First-principles data

YScS3 [Pnma, orthorhombic] by r²SCAN → electron effective mass along b 0.37 m0, effective electron mass in the c direction 0.53 m0, electron effective mass along the a axis 0.57 m0